Simulation summary

We ran r2SCAN+U on LaMn3Ti4O12 (space group Im-3) and found that its E_above_hull is 31 meV atom⁻¹, its DOS at E_F is 0.14 per eV per atom, its unrenormalised electronic heat capacity coefficient is 6.8 mJ/(mol K²) and its ρ is 5.22 g/cm^3.
When Ba4IrAuBr2 (space group P2/m) is calculated with r2SCAN+rVV10, the E_above_hull is 28 meV atom⁻¹, the crystal binding energy relative to isolated atoms is 4.12 eV/atom, the DOS at E_F is 0.66 per eV per atom, the unrenormalised electronic heat capacity coefficient is 12.40 mJ/(mol K²), the ρ is 6.37 g/cm^3 and the ΔE_f with SOC is -1.189 eV/atom.
We ran r²SCAN on Sc3Ga4 (space group Immm) and found that its E_above_hull is 28 meV atom⁻¹, its crystal binding energy relative to isolated atoms is 3.99 eV/atom, its DOS at E_F is 0.48 per eV per atom, its unrenormalised electronic heat capacity coefficient is 7.98 mJ/(mol K²) and its ρ is 5.26 g/cm^3.
We ran r2SCAN+rVV10 on In4I4Br (space group C2/m) and found that its E_above_hull is 108 meV atom⁻¹, its crystal binding energy relative to isolated atoms is 2.48 eV/atom, its DOS at E_F is 0.48 per eV per atom, its unrenormalised electronic heat capacity coefficient is 10.08 mJ/(mol K²), its ρ is 5.00 g/cm^3 and its ΔE_f with SOC is -0.482 eV/atom.